First-principles data

According to r2SCAN, SnGe2C in No. 160 has a volume of the unit cell (hexagonal axes, 12 atoms) of 232.3 Å³.
According to MS1, BaTiWO6 in No. 149 has a volume of the unit cell of 135.9 Å³, a number of atoms in the cell of 9 and a volume per atom of 15.10 Å³.
At the r2SCAN+rVV10 level, Mo2WN in No. 194 shows a volume of the unit cell (Z = 2) of 104.7 Å³.
According to r2SCAN+D3(BJ), Ti3S5Se in No. 8 has a volume of the unit cell of 352.0 Å³ and a number of atoms in the cell of 18.
At the PBEsol level, Cd3S2Se in No. 156 shows a volume of the unit cell of 311.1 Å³ and a number of atoms in the cell of 12.
According to PBE, dimanganese antimonide in No. 189 has a volume of the unit cell of 146.6 Å³ and a number of atoms in the cell of 9.
According to PBEsol, SrCa2NP in P4/mmm has a volume of the unit cell (Z = 1) of 109.4 Å³ and a volume per atom of 21.89 Å³.
According to r2SCAN, FrIrTeO6 in No. 74 has a volume of the unit cell (36 atoms) of 530.3 Å³ and a volume per atom of 14.73 Å³.
According to r2SCAN, In2GeS5 in No. 1 has a volume of the unit cell (8 atoms) of 226.6 Å³ and a volume per atom of 28.32 Å³.
According to PBEsol, Cs2Ca2AsSb in No. 99 has a volume of the unit cell of 233.1 Å³ and a number of atoms in the cell of 6.
At the r2SCAN+rVV10 level, KPtGa2 in No. 166 shows a volume of the unit cell (hexagonal axes) of 287.3 Å³, a number of atoms in the cell of 12 and a volume per atom of 23.94 Å³.
According to r2SCAN+rVV10, Co2NbTe6 in No. 12 has a volume of the unit cell (Z = 6) of 1295 Å³ and a volume per atom of 23.99 Å³.
According to rev-vdW-DF2, rock-salt CaS in Fm-3m has a volume of the unit cell (Z = 4) of 181.6 Å³.
According to r2SCAN+D3(BJ), carbon ditelluride in No. 136 has a volume of the unit cell (Z = 2) of 218.7 Å³.
According to r2SCAN, Ge2ON2 in No. 36 has a volume of the unit cell of 261.4 Å³ and a number of formula units Z of 4.
According to r2SCAN-L, HgCd4Se5 in No. 82 has a volume of the unit cell of 589.4 Å³ and a number of formula units Z of 2.
At the r2SCAN+rVV10 level, Rb3Tl2InCl6 in No. 12 shows a volume of the unit cell (Z = 2) of 805.7 Å³ and a volume per atom of 33.57 Å³.
According to PBEsol, BeZnTe2 in No. 6 has a volume of the unit cell (Z = 4) of 398.1 Å³.
At the PBEsol level, alpha-cristobalite SiO2 in P41212 shows a volume of the unit cell (Z = 4) of 152.9 Å³ and a volume per atom of 12.74 Å³.
According to r2SCAN, Ba2Mg2Sb2O in No. 194 has a volume of the unit cell of 401.6 Å³ and a number of atoms in the cell of 14.
At the r2SCAN level, Ta4GeC2P in No. 187 shows a volume of the unit cell of 110.5 Å³ and a number of formula units Z of 1.
According to r2SCAN+rVV10, Ba4Sn2Bi5 in P2/m has a volume of the unit cell (Z = 1) of 412.6 Å³.
According to r2SCAN, TiVSi in No. 129 has a volume of the unit cell of 86.49 Å³ and a number of formula units Z of 2.
According to r2SCAN, yttrium(III) selenide in No. 70 has a volume of the unit cell of 2328 Å³ and a number of formula units Z of 16.
According to r2SCAN+rVV10, BaSr2CaSb2O in No. 107 has a volume of the unit cell of 431.2 Å³, a number of formula units Z of 2 and a volume per atom of 30.80 Å³.
According to r2SCAN, BaSrF4 in P4/mmm has a volume of the unit cell of 107.7 Å³, a number of formula units Z of 1 and a volume per atom of 17.95 Å³.
According to r2SCAN+U, FeV2O6 in No. 2 has a volume of the unit cell (27 atoms) of 303.8 Å³.
According to r2SCAN, TaNb2VN4 in No. 25 has a volume of the unit cell (Z = 1) of 82.58 Å³ and a volume per atom of 10.32 Å³.
At the PET-OMAD-S (machine-learned potential) level, GeSc2S4 in No. 119 shows a volume of the unit cell (Z = 2) of 278.9 Å³ and a volume per atom of 19.92 Å³.
According to r2SCAN+U, potassium chromite in No. 227 has a volume of the unit cell of 762.2 Å³ and a number of formula units Z of 16.
At the PET-OMat-S (machine-learned potential) level, Ti5Tl3 in No. 65 shows a volume of the unit cell of 309.0 Å³ and a number of formula units Z of 2.
According to r2SCAN, ScAg2In4 in No. 123 has a volume of the unit cell of 154.6 Å³ and a number of atoms in the cell of 7.